Crystal & Space group & Method & Remark & Result \\
\hline
GaRh$_2$Y & R-3m & DFT-r2SCAN & - & shear modulus 62.0 GPa; Young's modulus 164 GPa; Poisson ratio 0.32; density 8.80 g/cm³; hydrostatic bulk modulus 154 GPa; universal anisotropy index 0.45 \\
AlMg$_{14}$Y & Amm2 & DFT-r2SCAN & - & volume 22.8 Å³ per atom \\
BaMnO$_8$S$_2$ & R-3 & r2SCAN+U & without LO-TO splitting & highest zone-center phonon 1161 cm⁻¹ \\
C$_{32}$LiSi$_{31}$V$_{64}$ & P-6m2 & DFT-r2SCAN & - & volume 11.2 Å³ per atom \\